β-molybdenum monoboride (Cmcm, No. 63), (001)-plane biaxial strain: -0.8%; MACE-MPA-0 (machine-learned potential) (remark: without LO-TO splitting); highest phonon wavenumber at q = 0 (without LO–TO splitting): 669 1/cm
HgGaAsS (R3m, No. 160); HISS; volume per atom: 23.7 Å3/atom
Sr3BiN (Pm-3m, No. 221), nitrogen vacancy (VN), at the allowed chemical potentials that minimize its formation energy; r²SCAN+rVV10 with HSE06 band edges (remark: further charges may be stable); defect formation energy at the valence band maximum (q = +3): -1.50 eV; defect formation energy at the valence band maximum (q = +2): -1.66 eV
YSc2In2N5 (C2/c); GGA-PBEsol; total energy with respect to the Imm2-ordered phase: -1.670 meV per atom
FrK2As (Fm-3m); r²SCAN+rVV10; NN Fr–K separation: 3.59 Å; NN K–As separation: 3.59 Å
Y4Cu3Au (Pmm2); r²SCAN; second-order elastic constant C11: 87.9 GPa; second-order elastic constant C12: 57.0 GPa; second-order elastic constant C13: 68.6 GPa; second-order elastic constant C22: 114 GPa; second-order elastic constant C23: 62.9 GPa; second-order elastic constant C33: 101 GPa
Pd4InGe (Pnma, No. 62), (114) surface plane; r²SCAN; workfunction: 4.68 eV
Mg2ZnCoF8 (P-1, No. 2), [100], [001] shear strain component = +1.12%; PET-OMat-S (machine-learned potential); strain energy Es: 0.318 meV per atom; shearing stress (τ): 0.771 GPa
SrPd3In2 (P63/mmc, No. 194); r²SCAN; NN Pd–In separation: 2.70 Å; NN Sr–Pd separation: 3.25 Å
BiSn4Te2Se (P2/m, No. 10); r²SCAN+rVV10; second-order elastic constant C44: 35.7 GPa; second-order elastic constant C55: 31.8 GPa; second-order elastic constant C66: 24.6 GPa; second-order elastic constant C15: -12.8 GPa; second-order elastic constant C25: 14.2 GPa; second-order elastic constant C35: 0.3 GPa
YVN2 (P63/mmc, No. 194), using the YNbN2 cell parameters; r²SCAN; minimum optical phonon frequency ω_min at the Γ point (imaginary modes negative): 79.97 1/cm
MgTiAg4 (Cmmm), +0.75% uniaxial strain along [100]; EAM (force field); volume per atom: 18.3 Å3/atom
aurivilliusite (Hg2OI); r²SCAN+rVV10; shear modulus μ: 9.1 GPa; elastic modulus: 25.5 GPa; Poisson's coefficient ν: 0.40; mass density: 8.98 g/cc; bulk modulus under hydrostatic loading: 34.2 GPa; universal anisotropy factor AU: 3.1
PdCrSnO6 (P42nm, No. 102); r²SCAN; me* in the ab plane: 6.9 m0
Cu7Si (P-6m2, No. 187); r²SCAN; net magnetic moment μ: 0.00 μB per atom
TiW2Si6 (C222, No. 21); r²SCAN; ωp: 2.49 eV; RMS Fermi velocity: 3.10 ×10⁵ m/s; figure of merit ρ0λ: 29.3 ×10⁻¹⁶ Ω m²; lowest free-carrier plasma energy: 2.00 eV; ħω_p (max): 3.06 eV; ρ × λ (best axis): 24.2 ×10⁻¹⁶ Ω m²